{"compound": "InSiO3", "space_group": "P-31m", "method": "PBE0-1/3", "C44 [GPa]": 46.96, "frequency of the highest optical mode at Γ in the computed cell [1/cm]": 916.5, "Poisson's ratio (Hill)": 0.304, "polycrystalline longitudinal sound velocity [km/s]": 6.882, "vt (polycrystal) [km/s]": 3.654, "θD^el [K]": 512.5}
{"compound": "Th4GeAsS2", "space_group": "P2/m", "method": "r2SCAN+rVV10", "6d orbital population per Th atom (occupied states)": 2.7, "Th 6d-band center vs. EF (occupied states) [eV]": -3.12, "5f orbital population per Th atom (occupied states)": 0.6, "Th 5f-band center vs. EF (occupied states) [eV]": -1.85, "4s orbital population per Ge atom (occupied states)": 1.2, "Ge 4s-band center vs. EF (occupied states) [eV]": -8.32}
{"compound": "CaNi2P2", "space_group": "P4/nmm", "method": "r²SCAN", "average atomic basin volume of calcium from Bader analysis [Å^3]": 12.0, "average atomic basin volume of nickel from Bader analysis [Å^3]": 12.4, "average atomic basin volume of phosphorus from Bader analysis [Å^3]": 17.4}
{"compound": "C10H12ClNO2", "space_group": "P-1", "method": "r2SCAN+rVV10", "average net Bader charge per C atom [e]": 0.29, "average net Bader charge per H atom [e]": 0.09, "average net Bader charge per O atom [e]": -1.20, "average net Bader charge per N atom [e]": -1.30, "average net Bader charge per Cl atom [e]": -0.28}
{"compound": "Ga7Cu2Ca3", "space_group": "R-3m", "method": "r²SCAN", "plasma frequency ωp [eV]": 5.45, "r.m.s. Fermi speed [×10⁵ m/s]": 7.72, "ρλ [×10⁻¹⁶ Ω m²]": 13.6, "minimum plasma frequency [eV]": 4.28, "ħω_p (max) [eV]": 5.95, "electrical resistivity times electron mean free path (ρ·λ) for transport along the best axis [×10⁻¹⁶ Ω m²]": 11.8}
{"compound": "Hf5CN4", "space_group": "C2/m", "system": "(110) surface, 9.1 Å film", "method": "LDA", "work function φ [eV]": 3.33}
{"compound": "Pt2Ag", "space_group": "P21/m", "method": "r²SCAN", "density of states within about 0.4 eV of the Fermi energy [states/eV per atom]": 0.933}
{"compound": "ordered Mg0.75Zn0.25O", "space_group": "Cmmm", "system": "fluorine replacing oxygen (FO), lattice site 4h, frac. coords 0.25 0 0.5, in the growth limit where the defect forms most readily", "method": "r2SCAN with HSE06 band edges", "remark": "further charges may be stable", "formation energy with the Fermi level at midgap [eV]": 0.19}
{"compound": "MgInGaF6", "space_group": "P312", "system": "at 300 K", "method": "r²SCAN", "a-axis lattice thermal conductivity [W m-1 K-1]": 1.4, "lattice thermal conductivity κl in the b direction [W m-1 K-1]": 1.4, "κL along c [W m-1 K-1]": 0.42}
{"compound": "Bi2MgSr2", "space_group": "Cmc2_1", "system": "holes", "method": "r2SCAN + spin-orbit coupling", "remark": "The undoped crystal's own electrons and holes change the coefficient by 10 μV/K or more up to 10¹⁸ per cm³ at 600 K and up to 10¹⁹ at 900 K, and the second set's often at heavier doping and lower temperature too. Those values hang on the gap, and on giving electrons and holes the same relaxation time. r2SCAN usually makes a gap too narrow. HSE06 gives these bands a gap of 0.47 eV", "absolute Seebeck coefficient S(T = 900 K) at doping level N = 1e+19 cm⁻³ [uV/K]": 337, "absolute Seebeck coefficient S(T = 900 K) at doping level N = 1e+20 cm⁻³ [uV/K]": 192, "absolute Seebeck coefficient S(T = 900 K) at doping level N = 1e+21 cm⁻³ [uV/K]": 58}
{"compound": "VHfSb", "space_group": "I4/mmm", "method": "r²SCAN", "lightness (L*)": 76, "a* coordinate in CIELAB color space": -1, "CIELAB yellow-blue coordinate b*": 2, "chroma (C*ab)": 2}
{"compound": "Zn4Pt5Rh", "space_group": "P4/mmm", "method": "r²SCAN", "site-resolved magnetic moment (Rh) [μB]": 1.12}
{"compound": "ordered Sn0.25Ge0.6875Si0.0625", "space_group": "P3m1", "system": "neutral tin vacancy (VSn) (site 4 of 4), 48 atoms per supercell", "method": "rSCAN", "remark": "doubtful: a label or description may not fit the structure that was computed", "density of states within about 0.4 eV of the Fermi energy [states/eV per atom]": 0.142}
{"compound": "C2H10Br2N4OS2", "space_group": "P2/c", "method": "r2SCAN+rVV10", "Pugh ratio (K/G)": 2.96, "longitudinal acoustic velocity [km/s]": 3.20, "shear sound velocity [km/s]": 1.54, "average speed of sound [km/s]": 1.74, "ΘD [K]": 225, "κph,min [W m-1 K-1]": 0.66}
{"compound": "TaCu", "space_group": "Pnma", "system": "on the lattice of TaIr", "method": "HSE06", "calculated bandgap energy [eV]": 0.00}
{"compound": "HfP2S6", "space_group": "P4_2/m", "system": "temperature: 300 K", "method": "r²SCAN", "median mean free path of heat-carrying phonons [nm]": 44, "median group velocity vg of the heat carriers [km/s]": 2.2, "median relaxation time of heat-carrying phonons [ps]": 19}
{"compound": "ordered ZrTiGe0.5Si0.5", "space_group": "P4mm", "method": "HSE06", "softest optical mode frequency at q = 0 (negative if unstable) [1/cm]": 136.5}
{"compound": "ZnAuCuMn", "space_group": "F-43m", "method": "r²SCAN", "lightness (L*)": 80, "a* coordinate in CIELAB color space": 7, "CIELAB yellow-blue coordinate b*": 29, "chroma (C*ab)": 30}
{"compound": "NaBS2 (sodium metathioborate)", "space_group": "R-3c", "system": "silicon replacing boron (SiB)", "method": "r2SCAN with HSE06 band edges", "no-phonon line energy for hole trapping by the defect in charge state 0 [eV]": 1.86, "relaxation energy for hole capture in charge state 0 [eV]": 1.30, "avg. phonon energy (h⁺ capture at q = 0) [meV]": 29, "lower bound on the electron–phonon coupling strength (Huang–Rhys S) for hole capture at defect charge 0": 45.2, "classical barrier for nonradiative hole capture in charge state 0 [eV]": 0.06}
{"compound": "Ba3CaPt2O9", "space_group": "P-3m1", "method": "r²SCAN", "Vzz at the Ca nucleus [×10²¹ V/m²]": -0.37, "η of the EFG at Ca": 0.00, "abs(CQ) for Ca [MHz]": 0.360, "maximum calcium nuclear quadrupole resonance (NQR) frequency [MHz]": 0.077}
{"compound": "WZr10Sb5", "space_group": "I422", "method": "r²SCAN", "11 component of the elastic stiffness tensor in Voigt notation [GPa]": 222, "12 component of the elastic stiffness tensor in Voigt notation [GPa]": 87.5, "13 component of the elastic stiffness tensor in Voigt notation [GPa]": 67.1, "33 component of the elastic stiffness tensor in Voigt notation [GPa]": 186, "44 component of the elastic stiffness tensor in Voigt notation [GPa]": 40.9, "66 component of the elastic stiffness tensor in Voigt notation [GPa]": 82.9}
{"compound": "TiHf2N", "space_group": "P6_3/mmc", "system": "(0001) face", "method": "r²SCAN", "surface energy per unit area [J m-2]": 2.20}
{"compound": "Ti2HfO6", "space_group": "C2/m", "method": "r²SCAN", "Pugh ratio (K/G)": 2.24, "longitudinal acoustic velocity [km/s]": 6.83, "shear sound velocity [km/s]": 3.61, "average speed of sound [km/s]": 4.04, "ΘD [K]": 533, "κph,min [W m-1 K-1]": 1.5}
{"compound": "zinc-blende GaAs", "space_group": "F-43m", "system": "Cu on Ga's site next to Ga on As's site", "method": "HSE06", "remark": "Cu_Ga–Ga_As(+2) can rearrange into a lower defect; Cu_Ga–Ga_As can rearrange into a lower defect", "metastable (2+/+) thermodynamic transition level above the valence band edge [eV]": 0.70, "metastable (2+/+) thermodynamic transition level below the conduction band edge [eV]": 0.65}